First-principles data

compound, symmetry, functional, result
InSnO3, P-31m, DFT (PBEsol), unit cell volume (10 atoms) 170.4 Å³; volume per atom 17.04 Å³
Ga3AlP2N2, Cmm2, PET-OMAD-S (machine-learned potential), unit cell volume 243.3 Å³; number of formula units Z 2